We ran PBEsol on Sn5CdSe6 (C2/m) and found that its unit-cell volume is 618.1 Å³ and its number of atoms in the cell is 24.
When PbB2O3F2 (P31m, #157) is calculated with r2SCAN+rVV10, the unit-cell volume (Z = 1) is 81.53 Å³ and the volume per atom is 10.19 Å³.
We ran PBEsol on CaHfIr (P4/nmm, #129) and found that its unit-cell volume is 142.9 Å³ and its number of atoms in the cell is 6.
We ran r2SCAN+D4 on Hg(SCN)2 (C2/m, #12) and found that its unit-cell volume is 273.8 Å³, its number of formula units Z is 2 and its volume per atom is 19.56 Å³.
We ran LDA on TaCr2Mn (F-43m) and found that its unit-cell volume (Z = 4) is 195.4 Å³.
When In2SbAs (P3m1, #156) is calculated with r2SCAN+rVV10, the unit-cell volume (4 atoms) is 125.4 Å³ and the volume per atom is 31.35 Å³.
We ran TPSS on RbAlS2 (C2/c, #15) and found that its unit-cell volume is 483.2 Å³ and its number of atoms in the cell is 16.
We ran r2SCAN+U on Sr10Fe10O29 (Pmmm, #47) and found that its unit-cell volume (49 atoms) is 575.3 Å³.
When La8O10F3 (R-3m, #166) is calculated with r2SCAN, the unit-cell volume (hexagonal axes, Z = 3) is 1031 Å³ and the volume per atom is 16.36 Å³.
We ran r2SCAN on TiTa4Hf5 (P4/mmm) and found that its unit-cell volume is 199.7 Å³, its number of atoms in the cell is 10 and its volume per atom is 19.97 Å³.
When MgCoGa4 (Pmma) is calculated with r2SCAN+rVV10, the unit-cell volume is 187.2 Å³ and the number of formula units Z is 2.
When Al3GaO6 (Cm, #8) is calculated with PET-OMAD-S (machine-learned potential), the unit-cell volume is 195.2 Å³, the number of formula units Z is 2 and the volume per atom is 9.760 Å³.
We ran r2SCAN on Lu8Si4O19(O2) (P1, #1) and found that its unit-cell volume is 413.5 Å³ and its number of formula units Z is 1.
We ran r2SCAN+rVV10 on HfPS (Immm, #71) and found that its unit-cell volume is 210.0 Å³ and its number of atoms in the cell is 12.
We ran PET-OMAD-S (machine-learned potential) on CaZr2Ir2 (I4/mmm) and found that its unit-cell volume (Z = 2) is 218.8 Å³.
We ran PET-OMat-S (machine-learned potential) on Re2Co2Pd2GaAl (P-4m2, #115) and found that its unit-cell volume is 109.3 Å³ and its number of formula units Z is 1.
When CsCl-type IrGa (Pm-3m, #221) is calculated with BLYP, the unit-cell volume is 30.43 Å³ and the number of atoms in the cell is 2.
When In3Ga2N4As (I-4m2, #119) is calculated with GFN1-xTB (tight binding), the unit-cell volume (Z = 2) is 337.5 Å³.
When LaRhGe2 (Cmcm, #63) is calculated with PET-MAD-S 1.6 (machine-learned potential), the unit-cell volume (16 atoms) is 330.7 Å³.
We ran r2SCAN-L on Cs2Ag2Cd2Te3Se (C2, #5) and found that its unit-cell volume is 665.1 Å³ and its number of formula units Z is 2.
When Rh3Ga4 (P4/mmm) is calculated with BEEF-vdW, the unit-cell volume is 109.8 Å³ and the number of atoms in the cell is 7.
When high-temperature BaGeO3 is calculated with r2SCAN, the unit-cell volume (Z = 4) is 342.4 Å³ and the volume per atom is 17.12 Å³.
When theta-TaN (P-6m2, #187) is calculated with SCAN, the unit-cell volume is 21.36 Å³, the number of formula units Z is 1 and the volume per atom is 10.68 Å³.
We ran r2SCAN on Hf2TiN (Immm) and found that its unit-cell volume (Z = 2) is 129.8 Å³ and its volume per atom is 16.22 Å³.
When Pb2GaVO6 (P4/mmm, #123) is calculated with PBEsol, the unit-cell volume is 116.3 Å³ and the number of atoms in the cell is 10.
When CaCu2SeS (C2/m, #12) is calculated with PET-MAD-S 1.6 (machine-learned potential), the unit-cell volume is 366.9 Å³, the number of atoms in the cell is 20 and the volume per atom is 18.34 Å³.
We ran GFN1-xTB (tight binding) on Ga8P3As5 (R3m) and found that its unit-cell volume (hexagonal axes) is 1123 Å³ and its number of formula units Z is 3.
When In2BiTe (R-3m, #166) is calculated with r2SCAN+D4, the unit-cell volume (hexagonal axes) is 360.2 Å³, the number of formula units Z is 3 and the volume per atom is 30.02 Å³.
When BiNiO3 (Imma, #74) is calculated with PBEsol (remark: doubtful), the unit-cell volume (Z = 4) is 218.5 Å³.
When AgHg2AlSe2S2 (Cm, #8) is calculated with HSE06, the unit-cell volume (Z = 2) is 410.4 Å³.
When Cs2LiBiF6 (Fm-3m) is calculated with r2SCAN, the unit-cell volume is 705.2 Å³, the number of atoms in the cell is 40 and the volume per atom is 17.63 Å³.
When LiNbVMoB6 (Pnma, #62) is calculated with r2SCAN, the unit-cell volume is 365.2 Å³ and the number of formula units Z is 4.